KGeF₃ in P2₁/m | HSE06 hybrid DFT | unit cell volume 196.7 Å³ | number of atoms in the cell 10 | volume per atom 19.67 Å³
ordered Hf₀.₅Zr₀.₅O₂ in P2₁ | SevenNet-l3i5 (machine-learned potential) | unit cell volume 143.5 Å³ | number of atoms in the cell 12
HfNb2Ga2 in P4/mbm | r2SCAN meta-GGA | unit cell volume 174.1 Å³ | number of atoms in the cell 10
Y₃Ni₂Cu₉ in Immm | r2SCAN meta-GGA | unit cell volume (28 atoms) 424.5 Å³
Ni₅AlAs in P4/mmm | r2SCAN meta-GGA | unit cell volume (Z = 1) 82.90 Å³
Rh₃Pt in I4/mmm | PET-MAD-S 1.6 (machine-learned potential) | unit cell volume 113.2 Å³ | number of formula units Z 2 | volume per atom 14.15 Å³
Ta₃Sb₄ in C2/m | r2SCAN+rVV10 | unit cell volume (Z = 10) 1511 Å³ | volume per atom 21.58 Å³
NiAl₄Sn in P4/mmm | TM | unit cell volume 108.1 Å³ | number of formula units Z 1
CsSrBi in P4/nmm | r2SCAN meta-GGA | unit cell volume 303.6 Å³ | number of atoms in the cell 6
Ba₆AlPbSb in P6̄ | r2SCAN meta-GGA | unit cell volume 395.4 Å³ | number of atoms in the cell 9 | volume per atom 43.93 Å³
TiIr₂Al in Fm3̄m | mBEEF | unit cell volume 223.6 Å³ | number of atoms in the cell 16 | volume per atom 13.98 Å³
Na₂Sc₂TiS₆ in C2/m | r2SCAN meta-GGA | unit cell volume 463.3 Å³ | number of formula units Z 2
Ba8Ta7O24 in P3m1 | r2SCAN meta-GGA | unit cell volume (39 atoms) 563.2 Å³
Sb₄Se₂STe₃ in Cm | PET-MAD-S 1.6 (machine-learned potential) | unit cell volume 622.5 Å³ | number of atoms in the cell 20
Cr₂UO₆ in P3̄1m | r2SCAN meta-GGA | unit cell volume 99.81 Å³ | number of atoms in the cell 9 | volume per atom 11.09 Å³
CuAuZn4 in C2/m | r2SCAN meta-GGA | unit cell volume 181.6 Å³ | number of atoms in the cell 12
In₂Ga₂As₃N in Fmm2 | DFT (PBE) | unit cell volume 741.1 Å³ | number of formula units Z 4 | volume per atom 23.16 Å³
Pt₂AlGaGe₂ in P4̄m2 | AM05 | unit cell volume 104.4 Å³ | number of formula units Z 1
V₄Cr in I4/m | DFT (PBEsol) | unit cell volume (10 atoms) 125.4 Å³ | volume per atom 12.54 Å³
RuPtCu2Al8 in C222 | DFT-LDA | unit cell volume (Z = 2) 356.2 Å³
Cd₅SSe₄ in I4̄ | r2SCAN meta-GGA | unit cell volume 562.2 Å³ | number of formula units Z 2
CaMg₃Hf₄Co₆ in Pm | r2SCAN meta-GGA | unit cell volume 229.4 Å³ | number of formula units Z 1
In₄NSb₂As in Cm | HSE06 hybrid DFT | unit cell volume 439.3 Å³ | number of formula units Z 2
ZnCo₃Ge₂ in P6/mmm | DFT-LDA | unit cell volume (6 atoms) 78.74 Å³
Hg2Cl3I in Pmm2 | PET-OMAD-S+D3(BJ) (machine-learned potential) | unit cell volume (6 atoms) 164.7 Å³
NbMoS₂Se₂ in Pm | PBE+D3(BJ) | unit cell volume 112.9 Å³ | number of atoms in the cell 6
Co4AgNi in P-6m2 | MACE-MPA-0 (machine-learned potential) | unit cell volume 73.15 Å³ | number of atoms in the cell 6
UTe₂Br₆ in P1̄ | r2SCAN+rVV10 | unit cell volume 627.1 Å³ | number of atoms in the cell 18 | volume per atom 34.84 Å³
ZnAl₂SnN₄ in I4̄ | DFT-LDA | unit cell volume 185.6 Å³ | number of formula units Z 2
Al2Ga2STe5 in P1 | DFT (PBEsol) | unit cell volume 293.1 Å³ | number of atoms in the cell 10
Cs₂PtCl₆ in Fm3̄m | SevenNet-l3i5 (machine-learned potential) | unit cell volume 1174 Å³ | number of atoms in the cell 36
GaAlNAs in Pmc2₁ | PET-OMat-S (machine-learned potential) | unit cell volume (Z = 2) 132.5 Å³ | volume per atom 16.56 Å³